DFT results

CdBr₂(0001) (P6₃mc) [4H polytype] deposited on CdAs₂O₆(10-10) (P-31m) by r2SCAN+rVV10 -> work of separation 0.209 J/m², shortest distance across 3.10 Å, interface dipole -0.347 eV
Zr3PdO (Cmcm) by r2SCAN (remark: metallic, and in good metals electrons carry most of the heat) -> bulk over shear modulus 2.37, longitudinal sound speed 5.69 km/s, transverse sound speed 2.96 km/s, mean sound speed 3.31 km/s, Debye temperature 383 K, minimum lattice thermal conductivity 0.98 W/(m K)